Calculated properties

| Formula | Symmetry | System | Functional | Result |
|---|---|---|---|---|
| orthorhombic As1 Be2 N3 | Cmc21, orthorhombic | pressurized to 10 GPa | r²SCAN | V/N 8.2 Å³/atom |
| Mg2Rh5GaB2 | P4/mbm | - | r²SCAN | plasma frequency ωp 4.11 eV; rms electron group velocity at EF 5.61 ×10⁵ m/s; ρλ 17.1 ×10⁻¹⁶ Ω m²; lowest free-carrier plasma energy 3.30 eV; plasma frequency along the direction where it is highest 5.36 eV; ρ0λ along the best axis 10.0 ×10⁻¹⁶ Ω m² |